NiSeS in P3m1 by r2SCAN+rVV10 => mean interband ε″ (800–2500 nm) 31
Ir$_3$Mg$_2$Ge$_2$ in R-3m by DFT (r2SCAN) => mean interband ε″ (800–2500 nm) 20
Ti$_4$ON$_3$ in Pm-3m by DFT (r2SCAN) => mean interband ε″ (800–2500 nm) 14
IrSnSe$_4$ in C2/m by r2SCAN+rVV10 => mean interband ε″ (800–2500 nm) 10
Ir$_5$TiMg$_2$Si$_2$ in P4/mbm by DFT (r2SCAN) => mean interband ε″ (800–2500 nm) 28
antiperovskite Lu3InN in Pm-3m by DFT (r2SCAN) => mean interband ε″ (800–2500 nm) 2.1
MoV$_{12}$Si$_3$ in Pmmm by DFT (r2SCAN) => mean interband ε″ (800–2500 nm) 71
Zn$_3$RuSr in C2/m by DFT (r2SCAN) => mean interband ε″ (800–2500 nm) 30
Ba3Pt2Bi4 in C2/m by r2SCAN+rVV10 => mean interband ε″ (800–2500 nm) 17
ScMnCoB2 in I-4m2 by DFT (r2SCAN) => mean interband ε″ (800–2500 nm) 36
Ce2YRu2 in C2/c by DFT (r2SCAN) => mean interband ε″ (800–2500 nm) 36
In$_3$PdY$_4$ in P4/mmm by DFT (r2SCAN) => mean interband ε″ (800–2500 nm) 32
GaAu$_7$Sr$_2$ in P-4m2 by DFT (r2SCAN) => mean interband ε″ (800–2500 nm) 41
Y$_6$ON$_5$ in C2/m by DFT (r2SCAN) => mean interband ε″ (800–2500 nm) 0.27
Zn$_5$Ir$_6$Nb in Cmmm by DFT (r2SCAN) => mean interband ε″ (800–2500 nm) 22
CuRhTa$_2$ in P4mm by DFT (r2SCAN) => mean interband ε″ (800–2500 nm) 39
RuDyB$_2$ in Pnma by DFT (r2SCAN) => mean interband ε″ (800–2500 nm) 23
SnAl$_5$Ca$_2$Sr$_3$ in P-6m2 by DFT (r2SCAN) => mean interband ε″ (800–2500 nm) 25
MgNb5Ru6 in Immm by DFT (r2SCAN) => mean interband ε″ (800–2500 nm) 51
AgRuAs in P4/nmm by DFT (r2SCAN) => mean interband ε″ (800–2500 nm) 12
Sn$_3$Ni$_3$Mg$_2$ in P6$_3$/mcm by DFT (r2SCAN) => mean interband ε″ (800–2500 nm) 38
RuNbAs in P-62m by DFT (r2SCAN) => mean interband ε″ (800–2500 nm) 44
Mg5Al in P-62m by DFT (r2SCAN) => mean interband ε″ (800–2500 nm) 73
Ce$_2$PO$_2$ in P-3m1 by DFT (r2SCAN) => mean interband ε″ (800–2500 nm) 1.9
Sn$_4$Ir$_2$La$_3$ in C2/m by DFT (r2SCAN) => mean interband ε″ (800–2500 nm) 28
PtPdGe$_2$ in P2$_1$/m by DFT (r2SCAN) => mean interband ε″ (800–2500 nm) 28
Be$_2$TiScSi$_2$ in P-3m1 by DFT (r2SCAN) => mean interband ε″ (800–2500 nm) 24
Al$_2$PdZr in Cmcm by DFT (r2SCAN) => mean interband ε″ (800–2500 nm) 24
CoSi$_4$ in I4/mmm by DFT (r2SCAN) => mean interband ε″ (800–2500 nm) 28
Bi$_2$PtMg$_6$ in P-62m by DFT (r2SCAN) => mean interband ε″ (800–2500 nm) 16
Pt$_2$Pd$_4$Ni in Cmmm by DFT (r2SCAN) => mean interband ε″ (800–2500 nm) 66
Ir$_2$RhNpB$_2$ in Cmmm by DFT (r2SCAN) => mean interband ε″ (800–2500 nm) 32